DFT results

According to B3LYP, Cu12SnSi5O18 in P1, no. 1 has a volume of the unit cell of 1001 Å³ and a number of atoms in the cell of 72. According to GAM, isoferroplatinum (FePt3) has a cell volume V of 60.78 Å³ and a number of formula units Z of 1. According to GGA-PBEsol, Ga4PAs3 in P-43m, no. 215 has a cell volume V of 176.1 Å³ and a number of formula units Z of 1. According to r2SCAN meta-GGA, Ta3GaC2 in P6_3/mmc, no. 194 has a cell volume V (Z = 2) of 157.2 Å³. According to r2SCAN+rVV10, K2SnP2 in Ibam, no. 72 has a unit cell volume of 617.2 Å³ and a number of formula units Z of 4. According to MACE-MPA-0 (machine-learned potential), matlockite-type SrFCl in P4/nmm, no. 129 has a unit cell volume (6 atoms) of 122.5 Å³. At the r2SCAN-L level, RbCdCl3 (rubidium cadmium chloride) in P6_3/mmc, no. 194 shows a volume of the conventional unit cell (10 atoms) of 284.0 Å³. At the rVV10 level, Pb2S3 in C2/m shows a volume of the unit cell of 284.2 Å³ and a number of formula units Z of 2.